Simulation summary

At the r2SCAN level, the Ni-Cu-Sn compound NiCu2Sn4 (space group R-3m, No. 166) shows a unit cell volume (hexagonal axes) of 408.7 Å³ and a number of atoms in the cell of 21. According to optB88-vdW, K2BrI (space group R-3m) has a unit cell volume (hexagonal axes) of 474.2 Å³ and a number of formula units Z of 3. At the PBE+D3(BJ) level, W3VSe2Te6 (space group Pm) shows a unit cell volume of 278.3 Å³ and a number of atoms in the cell of 12. According to r2SCAN, LiAgGa2Te4 (lithium silver gallium telluride) (space group I-4, No. 82) has a unit cell volume of 485.2 Å³ and a number of atoms in the cell of 16. At the PBEsol level, cubic SrNbO3 shows a unit cell volume of 64.88 Å³ and a number of atoms in the cell of 5. According to PET-MAD-S 1.6 (machine-learned potential), PdCl3F (space group Cm, No. 8) has a unit cell volume (Z = 4) of 406.3 Å³. At the r2SCAN level, Cs2Ta3IO12 (space group P4332, No. 212) shows a unit cell volume of 1124 Å³, a number of atoms in the cell of 72 and a volume per atom of 15.61 Å³. According to r2SCAN, smithsonite (zinc carbonate) (space group R-3c, No. 167) has a unit cell volume (hexagonal axes) of 280.2 Å³ and a number of formula units Z of 6. At the MACE-MPA-0 (machine-learned potential) level, Tl2PBi (space group I-42d, No. 122) shows a unit cell volume of 547.3 Å³ and a number of atoms in the cell of 16. According to PBEsol, the Ta-V-Ru compound Ta2VRu3 (space group P63/mmc, No. 194) has a unit cell volume of 179.3 Å³ and a number of formula units Z of 2. According to WC, cubic SRO (space group Pm-3m, No. 221) has a unit cell volume of 60.41 Å³ and a number of formula units Z of 1. According to r2SCAN+rVV10, SnGeBi4Te8 (space group C2/m, No. 12) has a unit cell volume of 933.9 Å³ and a number of atoms in the cell of 28. At the HSE06 level, Cs3PSe2S (space group Cm) shows a unit cell volume (Z = 2) of 539.2 Å³ and a volume per atom of 38.52 Å³. According to vdW-DF3-opt2, LuSe2S (space group Cmcm, No. 63) has a unit cell volume (Z = 4) of 337.1 Å³. At the PBE level, TaMoSi2 (tantalum molybdenum silicide) (space group R-3m, No. 166) shows a unit cell volume (hexagonal axes) of 196.5 Å³, a number of atoms in the cell of 12 and a volume per atom of 16.38 Å³. At the PBE+D3(BJ) level, InGa5S6 (indium gallium sulfide) (space group Cm, No. 8) shows a unit cell volume of 532.3 Å³ and a number of formula units Z of 2.